DFT results

[r2SCAN] lithiotantite (LiO8Ta3) (remark: without LO-TO splitting): highest zone-center phonon = 925 cm-1